Calculated properties

crystal	space group	functional	result
LaLuGeN2O2	P3m1	GGA-PBEsol	unit cell volume (7 atoms) 113.4 Å³; volume per atom 16.20 Å³
Cs3IrF6	C2/m	r²SCAN	unit cell volume 431.4 Å³; number of formula units Z 2; volume per atom 21.57 Å³
HfZrC2	P4/nmm	GGA-PBEsol	unit cell volume 99.79 Å³; number of formula units Z 2; volume per atom 12.47 Å³
MgNdNi2P2	P-3m1	HSE12s	unit cell volume (6 atoms) 94.41 Å³
Nb15VAl7SiC8	P3m1, no. 156	r²SCAN	unit cell volume 457.0 Å³; number of formula units Z 1
hexagonal Gd2O3	P-3m1	GGA-PBEsol	unit cell volume (5 atoms) 69.37 Å³
LaCu2Zn2B	P4/mmm, no. 123	GGA-PBEsol	unit cell volume (6 atoms) 92.11 Å³
Ti3HfC2N2	Cmmm, no. 65	GGA-PBEsol	unit cell volume 163.1 Å³; number of atoms in the cell 16
Ba7SrSi16	Pm, no. 6	GGA-PBEsol	unit cell volume 654.3 Å³; number of formula units Z 1
Cu2InGaSe4	I-4	r2SCAN+D3(BJ)-ATM	unit cell volume 366.2 Å³; number of formula units Z 2
Cu7In	Fm-3m, no. 225	vdW-DF-C09	unit cell volume 402.7 Å³; number of formula units Z 4
BaZn2Ge2	I4/mmm, no. 139	r²SCAN	unit cell volume (10 atoms) 215.9 Å³; volume per atom 21.59 Å³
C3Si	P3m1, no. 156	GGA-PBEsol	unit cell volume 32.22 Å³; number of atoms in the cell 4
RbAuCl4	C2/c, no. 15	r2SCAN+rVV10	unit cell volume 675.4 Å³; number of atoms in the cell 24; volume per atom 28.14 Å³
Nb2GeAs3	P-4m2	GGA-PBEsol	unit cell volume 101.7 Å³; number of atoms in the cell 6
Rb3SmDy2S6	C2/m	r2SCAN+rVV10	unit cell volume 654.7 Å³; number of atoms in the cell 24
SmRuGe	P4/nmm, no. 129	PET-OMat-S (machine-learned potential)	unit cell volume (Z = 2) 125.2 Å³; volume per atom 20.87 Å³
Na2HgO2	Fddd	r2SCANh	unit cell volume (40 atoms) 633.6 Å³
LaMg2Zn2	I4/mmm	GGA-PBEsol	unit cell volume 223.1 Å³; number of formula units Z 2
HfSnO4	P-421m, no. 113	GGA-PBE	unit cell volume (Z = 2) 153.0 Å³; volume per atom 12.75 Å³
Co3Ag2Al	C2/m	EAM (force field)	unit cell volume 169.9 Å³; number of formula units Z 2; volume per atom 14.16 Å³
NaHF2	R-3m, no. 166	SevenNet-l3i5 (machine-learned potential)	unit cell volume (hexagonal axes) 148.3 Å³; number of formula units Z 3
Ni3TiO5	P3, no. 143	r2SCAN+U	unit cell volume 265.9 Å³; number of atoms in the cell 27; volume per atom 9.850 Å³
InGaAs2	P3m1	r²SCAN	unit cell volume 205.0 Å³; number of formula units Z 2